DFT results

r²SCAN+rVV10 predicts that ZrSbS4 in C2/m, No. 12 (remark: metallic, and in good metals electrons carry most of the heat) has a ratio of bulk modulus to shear modulus of 1.61, a longitudinal sound velocity of 3.98 km s⁻¹, a vt of 2.32 km s⁻¹, a mean sound velocity vm of 2.58 km s⁻¹, a Debye temperature θD of 268 K and a minimal lattice thermal conductivity (k_min) of 0.59 W m-1 K-1.

HSE06 predicts that Nd(SO4)(OH) in P21/c, No. 14 (remark: 4f levels left out) has a computed band gap Eg of 7.38 eV.

r²SCAN+rVV10 gives CsRbSnCl4 in I4mm, No. 107 a mean Bader atomic volume of cesium of 40.8 Å3, a mean Bader atomic volume of rubidium of 30.8 Å3, a mean Bader atomic volume of tin of 20.6 Å3 and a mean Bader atomic volume of chlorine of 36.3 Å3.

r²SCAN+rVV10 predicts that amorphous 46Al2O3·54ZrO2 (remark: a learned potential made the glass) has a vibrational specific heat (harmonic, T = 500 K) of 0.739 J g⁻¹ K⁻¹ and a vibrational specific heat (harmonic, T = 600 K) of 0.773 J g⁻¹ K⁻¹.

PBE0 predicts that La-site Ge in A-La2O3 has a metastable trap level Et − Ev (-/2-) of 5.19 eV and a metastable trap level Et − Ev (2-/3-) of 4.59 eV.

r2SCAN gives Sr2NiAgSn4 in Amm2, No. 38 a ratio of absorption cross-section to particle volume for a small sphere suspended in water at wavelengths of 400 to 700 nm of 16 μm²/μm³ and a ratio of absorption cross-section to particle volume for a small sphere suspended in water at wavelengths of 700 to 1350 nm of 9.0 μm²/μm³.

DD-r²SCANH gives BeAl2O4 in Pnma a bandgap difference (lowest direct − fundamental, DD-r2SCANH) of 0.00 eV.

r²SCAN with spin–orbit coupling gives C22H16N2O8 in P-1, No. 2 a VB spin splitting of 0.00 meV, a valence-band linear Rashba/Dresselhaus spin-splitting coefficient of 0.00 eV Å, a CB spin splitting of 0.00 meV and a spin-splitting parameter α of the conduction band of 0.00 eV Å.

r2SCAN gives Hf2NbRh in P4/mmm, No. 123 a product of resistivity and electron mean free path along the least favourable axis of 17.2 ×10⁻¹⁶ Ω m².

revTPSS gives Ca4Nd2Pb2CO in P4/mmm, No. 123 a formation energy of -1.01 eV atom⁻¹.

r²SCAN with HSE06 band edges predicts that Cd vacancy in CdBeS2 in I-42d (remark: further charges may be stable) has an unpaired-electron count n_unp at a net charge of +4 of 0.00, an unpaired-electron count n_unp at a net charge of +2 of 0.00, an unpaired-electron count n_unp at a net charge of 0 of 0.00, an unpaired-electron count n_unp at a net charge of -1 of 1 and an unpaired-electron count n_unp at a net charge of -2 of 0.00.

DD-r²SCANH predicts that HoVO4 in I41/a, No. 88 (remark: 4f levels left out) has a bandgap difference (lowest direct − fundamental, DD-r2SCANH) of 0.00 eV.